First-principles data

compound & theory & remark & computed insulator gap [eV] \\
\hline
a-La₀.₈Ga₀.₂O₁.₅/4H-SiC & dielectric-dependent PBE0 & a learned potential made the glass & 5.170 \\
amorphous Nb0.8Zr0.2O2.4 on GaN & dielectric-dependent PBE0 & a learned potential made the glass & 5.118 \\